Computed values

Ta4GaSi (I422, No. 97) / r2SCAN / unit cell volume: 196.7 Å³ / number of formula units Z: 2 / volume per atom: 16.39 Å³
GeInSbSe (P3m1, No. 156) / r²SCAN+D3(BJ) / volume of the conventional unit cell: 118.5 Å³ / number of atoms in the cell: 4
CsBaSrO6I (R3) / PBEsol (remark: doubtful) / unit cell volume (hexagonal axes, Z = 3): 554.5 Å³ / volume per atom: 18.48 Å³
Sc3Ni3In (Cmcm, No. 63) / r2SCAN / cell volume V (28 atoms): 476.3 Å³ / volume per atom: 17.01 Å³
BiInTeO6 (P-31c, No. 163) / r2SCAN / unit cell volume (Z = 2): 248.4 Å³
Ti2O3(OH)2·2H2O (P-1) / r2SCAN / unit-cell volume (Z = 2): 267.3 Å³
B2 TmAu / B3LYP / cell volume V: 45.96 Å³ / number of formula units Z: 1 / volume per atom: 22.98 Å³
K4PdPtS4 (Cm, No. 8) / r2SCAN / volume of the unit cell: 497.9 Å³ / number of formula units Z: 2 / volume per atom: 24.89 Å³
YRh2Si2 (I4/mmm, No. 139) / r2SCAN / volume of the unit cell (10 atoms): 162.5 Å³
SnGeSiO6 (P312, No. 149) / HSE06 / unit cell volume (9 atoms): 85.90 Å³
NaMg4PAs2 (P4/mmm) / PBEsol / conventional cell volume: 184.9 Å³ / number of atoms in the cell: 8
Y4AuZn2Al (R-3m, No. 166) / r2SCAN / unit-cell volume (hexagonal axes, 24 atoms): 551.5 Å³ / volume per atom: 22.98 Å³
V4AlMo3 (Fmmm, No. 69) / PBEsol / cell volume (32 atoms): 449.3 Å³ / volume per atom: 14.04 Å³
MgAuInSe2 (P2_1/m, No. 11) / r²SCAN+rVV10 / volume of the conventional unit cell (Z = 16): 1841 Å³
K4NaAgCl6 (Cmmm, No. 65) / PET-OMat-S (machine-learned potential) / cell volume: 702.9 Å³ / number of formula units Z: 2 / volume per atom: 29.29 Å³
Pr2Zr2O5S2 (I4/mmm, No. 139) / PBEsol / cell volume: 374.5 Å³ / number of formula units Z: 2